Calculated properties

r2SCAN meta-GGA gives intermetallic Fe₆RhIr (#123) an ε″ (interband, 0.5 eV) of 56, an ε″ (interband, 0.75 eV) of 48, an ε″ (interband, 1 eV) of 31, an ε″ (interband, 1.25 eV) of 29, an ε″ (interband, 1.5 eV) of 25 and an ε″ (interband, 2 eV) of 25.
PET-OMat-S (machine-learned potential) gives MgHg₂Zn₂Te₅ (magnesium mercury zinc telluride) (#160) a single-crystal elastic constant C44 of 13.31 GPa, an isotropic Poisson ratio (VRH) of 0.318, a longitudinal sound velocity v_l (polycrystalline) of 3.084 km s⁻¹, a transverse sound velocity v_t of the polycrystalline aggregate of 1.595 km s⁻¹ and a Θ_D (elastic) of 165.0 K.
r2SCAN meta-GGA predicts that intermetallic LaY₂Mg₃ (#123) has a main component V_zz of the EFG tensor at La of -7.25 ×10²¹ V/m², a lanthanum electric field gradient (EFG) asymmetry parameter of 0.00, a La quadrupolar coupling constant C_Q (absolute value) of 36.1 MHz, a highest nuclear quadrupole resonance frequency of lanthanum of 7.74 MHz, a main component V_zz of the EFG tensor at Y of 0.31 ×10²¹ V/m² and an yttrium electric field gradient (EFG) asymmetry parameter of 0.00.
r2SCAN+rVV10 gives CoGa₂Se₃ (cobalt gallium selenide) (#12) an E_f of -0.5 eV atom⁻¹.
DFT-LDA predicts that MgCdSSe (#156) has a theoretical VBM–CBM gap of 1.3 eV.
r2SCAN with HSE06 band edges gives Li on Mg's site in CaMgP2O7 (P-1) (remark: further charges may be stable) an unpaired electron number in the q = 0 state of 1 and an unpaired electron number in the q = -1 state of 0.00.
r2SCAN+rVV10 predicts that Li₄Sm₃TbTe₈ (lithium samarium terbium telluride) (#166) has a m_h* (ab plane) of 1.4 m_0 and a m_h* (∥ c) of 0.24 m_0.
r2SCAN+rVV10 with HSE06 band edges predicts that Pbam PbZrO3(001) on I-42d CdSnAs2(100) has a VBO (PbZrO₃ relative to CdSnAs₂) of -1.43 eV and a CBO (PbZrO₃ relative to CdSnAs₂) of 1.91 eV.
r2SCAN+U gives Na₄Mn₂O₅ (sodium manganese oxide) (#70) (remark: without LO-TO splitting) a highest Γ-point phonon frequency of 637 cm⁻¹.
r2SCAN meta-GGA gives W2NiPt8 (C2/m) a 44 component of the elastic stiffness tensor in Voigt notation of 142 GPa, a 55 component of the elastic stiffness tensor in Voigt notation of 68.2 GPa, a 66 component of the elastic stiffness tensor in Voigt notation of 118 GPa, a 15 component of the elastic stiffness tensor in Voigt notation of -12.7 GPa, a 25 component of the elastic stiffness tensor in Voigt notation of -0.7 GPa and a 35 component of the elastic stiffness tensor in Voigt notation of 6.2 GPa.
r2SCAN+U predicts that CsPu₃O₉ (cesium plutonium oxide) (#2) has a Bader partial charge averaged over Cs sites of 0.92 e, a Bader partial charge averaged over Pu sites of 2.69 e and a Bader partial charge averaged over O sites of -1.00 e.
r2SCAN meta-GGA predicts that Ra2TaMoO6 (Fm-3m) has an avg. spin mag. moment per Mo (own + induced) of 2.86 Bohr magnetons.
r2SCAN meta-GGA predicts that Mg₃PCl₃ (#6) has an avg. NN distance at the Mg site (4 neighbors) of 2.457 Å.
r2SCAN meta-GGA predicts that CeErS₃ (cerium erbium sulfide) (#11) (remark: 4f levels left out) has an energy above hull (E_hull) of 2 meV per atom, a ρ_calc of 5.81 g/cm³ and a total magnetic moment without the Er 4f contribution of 1 μB per formula unit.
r2SCAN with spin–orbit coupling gives electron transport in α-AgAlO₂ a thermoelectric power at room temperature and a carrier density of 1e+18 cm⁻³ of -439 uV/K, a thermoelectric power at room temperature and a carrier density of 1e+19 cm⁻³ of -246 uV/K, a thermoelectric power at room temperature and a carrier density of 1e+20 cm⁻³ of -90 uV/K and a thermoelectric power at room temperature and a carrier density of 1e+21 cm⁻³ of -25 uV/K.
HSE06 hybrid DFT gives LiTiP2O7 (P21) a theoretical VBM–CBM gap of 3.2 eV.
r2SCAN meta-GGA gives delafossite AgInO2 (R-3m) an E_coh of 3.97 eV atom⁻¹.
r2SCAN+rVV10 gives BaSr₂O (barium strontium oxide) (#227) an energy above hull (E_hull) of 159 meV per atom, a cohesion energy of 3.61 eV atom⁻¹ and a ρ_calc of 3.18 g/cm³.
r2SCAN+U gives LaCu₂O₄ (lanthanum copper oxide) (#47) a largest site-resolved magnetic moment of 0.64 Bohr magnetons, a saturation magnetic polarisation J_s of 0.00 T and a magnetic energy difference ΔE = E_other − E_FM (lowest-energy other order) of -4 meV per magnetic atom.
r2SCAN meta-GGA predicts that ZrFeIr4Zn2 (P4/mmm) has a R(450 nm) of 56 %, a R(550 nm) of 55 %, a R(633 nm) of 54 % and a R(650 nm) of 55 %.
r2SCAN meta-GGA gives Ag6In3Al (P21/m) a number of 4d electrons per silver atom in filled states of 9.8, a normalized first moment of the occupied Ag 4d projected density of states about E_F of -5.32 eV, a number of 5s electrons per indium atom in filled states of 1.3, a normalized first moment of the occupied In 5s projected density of states about E_F of -5.82 eV, a number of 5p electrons per indium atom in filled states of 2.4 and a normalized first moment of the occupied In 5p projected density of states about E_F of -3.62 eV.
r2SCAN meta-GGA predicts that NiRhIrPt (P4mm) (remark: metallic, and in good metals electrons carry most of the heat) has a bulk-to-shear modulus ratio of 1.92, a longitudinal sound velocity v_L of 5.21 km s⁻¹, a speed of sound (transverse waves) of 2.89 km s⁻¹, a mean sound speed of 3.22 km s⁻¹, a characteristic Debye temperature Θ of 403 K and a κ_ph,min of 1.1 W m-1 K-1.
r2SCAN meta-GGA gives intermetallic BaAgSn (#44) a theoretical VBM–CBM gap of 0.0 eV.
GGA-PBEsol gives intermetallic HfCo₇ (#123) a lowest principal resistivity ρ_min at room temperature (phonon scattering only) of 11.18 μΩ cm, an average current spin polarisation with electron–phonon scattering alone of 77 %, a magnitude of the mean phonon-limited current spin polarization of 77 % and a largest phonon-limited transport spin polarisation along any direction of 79 %.